Calculated properties

tetragonal CH₃NdO₇S in P4₁ by r²SCAN+rVV10 (remark: 4f levels left out) => energy above hull 34 meV/atom, density 3.68 g/cm³
InAs₀.₂₅P₀.₇₅/In₀.₉₃₇₅Al₀.₀₆₂₅P heterojunction grown on InP(001) by HSE06 + spin-orbit coupling => electron barrier from the first layer into the second 0.200 eV, hole barrier from the first layer into the second 0.190 eV, calculated first layer's gap 1.094 eV, calculated second layer's gap 1.483 eV
rhombohedral NiCo₃Ti₂ in R-3m by r2SCAN meta-GGA => states at the Fermi level 0.85 per eV per atom
tetragonal Bi₂ZnSr in I4/mmm by r²SCAN+rVV10 => volume 29.3 Å³ per atom
tetragonal AgIr₅La₈ in I-4 by r2SCAN meta-GGA => states at the Fermi level 0.27 per eV per atom
tetragonal Ta₃As in I-4 by r2SCAN meta-GGA => mean Bader charge (Ta) 0.53 e, mean Bader charge (As) -1.58 e
tetragonal NdSeF in P4/nmm by r²SCAN + spin-orbit coupling => undoped Seebeck coefficient (a, 600 K) -106 μV/K, undoped Seebeck coefficient (a, 900 K) -158 μV/K, undoped Seebeck coefficient (c, 600 K) -910 μV/K, undoped Seebeck coefficient (c, 900 K) -575 μV/K
Y2TaNbGe2 in P-4m2 by r2SCAN meta-GGA => electrons per atom (filled shells, Ge 4s) 1.3, band centre from the Fermi level (filled shells, Ge 4s) -8.86 eV, electrons per atom (filled shells, Ge 4p) 3.1, band centre from the Fermi level (filled shells, Ge 4p) -2.64 eV
orthorhombic Ga₄Ca₃ in Immm by isotropic Eliashberg theory in r²SCAN => superconducting temperature by isotropic Eliashberg theory 0.4 K
BaMgAu2Zn2 in P-3m1, (01-12) surface, ending in Au over BaMgZn2 by r2SCAN meta-GGA => tensile surface stress averaged over directions 0.3 N/m
Na3MgIn3I8 in R-3m by r²SCAN+rVV10 => mean Bader basin volume (Na) 10.2 Å³, mean Bader basin volume (Mg) 6.8 Å³, mean Bader basin volume (In) 32.6 Å³, mean Bader basin volume (I) 52.1 Å³
hexagonal LaKO₂ in P6₃/mmc by r2SCAN meta-GGA => distance to the next valence band 0.00 eV
tetragonal AlLa₂CaN in P4/mmm by r²SCAN+rVV10 => electrons per atom (filled shells, La 5d) 1.9, band centre from the Fermi level (filled shells, La 5d) -1.73 eV, electrons per atom (filled shells, La 4f) 0.2, band centre from the Fermi level (filled shells, La 4f) -1.74 eV, electrons per atom (filled shells, Al 3p) 2.6, band centre from the Fermi level (filled shells, Al 3p) -0.84 eV
rhombohedral LiAsF₆ in R-3 by HSE06 hybrid DFT => calculated least direct gap 8.39 eV
hexagonal AlIn₂La₆ in P-62m by r2SCAN meta-GGA => shear modulus 14.2 GPa, Young's modulus 38.1 GPa, Poisson ratio 0.34, density 5.94 g/cm³, hydrostatic bulk modulus 39.6 GPa, universal anisotropy index 0.24
orthorhombic Ni₇Pt₃ in Pmm2, (110) facet, film thickness 8.4 Å by N12 => net magnetic moment 0.56 μB per atom
Na2CdTe2 in Ibam by r²SCAN+rVV10 => energy above hull 27 meV/atom, cohesive energy 2.58 eV/atom, density 4.48 g/cm³, formation energy with spin-orbit coupling -0.851 eV/atom
chalcopyrite BeSiAs₂ by r2SCAN meta-GGA => formation energy -0.30 eV per atom
monoclinic Ga₈Ag₂Pt in C2/m by r2SCAN meta-GGA => states at the Fermi level per eV per atom of its element (Pt 5d) 0.17, states at the Fermi level per eV per atom of its element (Ag 4d) 0.068, states at the Fermi level per eV per atom of its element (Ga 4s) 0.086, states at the Fermi level per eV per atom of its element (Ga 4p) 0.23
orthorhombic RhTbO₃ in Pnma by r2SCAN meta-GGA => electron mass (along a) 1.8 m_e, electron mass (along c) 2.0 m_e
BaCa2Br6 in P-31m, -1.2% uniaxial strain along [0001] by DFT (PBEsol) (remark: without LO-TO splitting) => highest zone-center phonon frequency 209 cm⁻¹
TiO in P-62m, Co substituting for Ti (6-fold site), 1 in 18 by HSE06 hybrid DFT (remark: doubtful: the cell isn't fully relaxed) => density of states within about 0.4 eV of the Fermi level 0.109 states/eV per atom, spin polarisation near the Fermi level 3.42 %, net spin moment of the cell 3.008 μB, largest spin moment on one atom 1.871 μB
monoclinic Bi₂Pd₃Te₂ in C2/m by r2SCAN meta-GGA => nearest neighbours (Pd–Te) 2.62 Å, nearest neighbours (Pd–Bi) 2.86 Å
orthorhombic BeCsF₃ in Pnma by r2SCAN meta-GGA => vibrational free energy (50 K) 59 meV/atom, vibrational free energy (100 K) 55 meV/atom, vibrational free energy (200 K) 37 meV/atom, vibrational free energy (298 K) 10 meV/atom, vibrational free energy (600 K) -106 meV/atom, vibrational free energy (1000 K) -317 meV/atom
tetragonal Sn₂MoNb₅ in P-4m2 by r2SCAN meta-GGA => bulk modulus 180 GPa
tetragonal AgCu₂Pd₃ in P4/mmm by r2SCAN meta-GGA => permittivity at 633 nm (ε1) -7.5, permittivity at 633 nm (ε2) 17
tetragonal Au₃Ta₂ in P4/nmm by DFT (PBEsol) => formation energy -0.07 eV per atom
PtSb(10-10) [P6₃/mmc]/In(101) [I4/mmm] by r²SCAN+rVV10 => work of separation 1.22 J/m², shortest distance across 2.69 Å, contact potential 0.73 eV
rhombohedral GeBi₂Se₄ in R-3m, under biaxial strain of +0.8% in the (0001) plane by PET-OMat-S (machine-learned potential) => volume 26.6 Å³ per atom
monoclinic TiHfC in C2/m by r2SCAN meta-GGA => field gradient Vzz (Hf) 4.46 ×10²¹ V/m², field gradient's asymmetry (Hf) 1, quadrupole coupling size (Hf) 363 MHz, highest NQR line (Hf) 69.5 MHz, field gradient Vzz (Ti) 1.96 ×10²¹ V/m², field gradient's asymmetry (Ti) 0.66
orthorhombic BeZn₂O₃ in Imm2, beryllium self-interstitial (Beᵢ), defect formation energy minimized over growth conditions by r²SCAN with HSE06 band edges (remark: further charges may be stable) => formation energy with Fermi level at valence band top (charge +2) -2.66 eV, formation energy with Fermi level at valence band top (charge 0) 4.21 eV
monoclinic Ca₄SOF₄ in C2/m by r2SCAN meta-GGA (remark: doubtful) => hole mass (harmonic mean over directions) 1.316 m_e